Simulation summary

Crystal	Space group	Functional	Wulff-averaged surface energy from slabs optimized by a machine learning interatomic potential without DFT relaxation [J/m^2]	Surface area share of the dominant form in the equilibrium morphology (slabs relaxed by ML potential, not DFT) [%]	Equilibrium morphology flatness from MLFF-optimised slabs without DFT re-optimisation	Elongation of the equilibrium crystal shape from slabs relaxed with a machine-learned potential rather than DFT	Wulff particle sphericity Ψ (surface slabs relaxed by a machine-learning force field, not DFT)
tetragonal KCo2Ge2	I4/mmm, tetragonal	a learned potential, on slabs that it relaxed and DFT didn't	0.88	32	1.87	1	0.89